At the DFT (PBEsol) level, rhombohedral Ga2AlB2N5 in No. 160 shows a unit cell volume (hexagonal axes, Z = 3) of 269.2 Å³ and a volume per atom of 8.974 Å³.

According to PET-OMat-S (machine-learned potential), TaSi5Ge6 in P-4m2 has a unit cell volume of 271.0 Å³ and a number of formula units Z of 1.

According to r2SCAN meta-GGA, triclinic MgMo3SeS3 in No. 1 has a unit cell volume (Z = 2) of 296.2 Å³ and a volume per atom of 18.51 Å³.

At the MACE-MPA-0 (machine-learned potential) level, InB2 in P6/mmm (remark: doubtful: it relaxed to a cell whose proportions differ from the given one's by over 8%) shows a unit cell volume of 36.26 Å³ and a number of atoms in the cell of 3.

According to DFT (PBE), cubic Sc2Rh6B in No. 225 has a unit cell volume (36 atoms) of 515.5 Å³.

According to SOGGA, tetragonal WMoPd4 in No. 123 has a unit cell volume of 87.29 Å³ and a number of formula units Z of 1.

According to HSE06 hybrid DFT, Zn4Fe4ScRh3O16 in C2/m has a unit cell volume (56 atoms) of 611.0 Å³.

According to r²SCAN+rVV10, Pr2BiN in P4/nmm has a unit cell volume (Z = 2) of 212.8 Å³.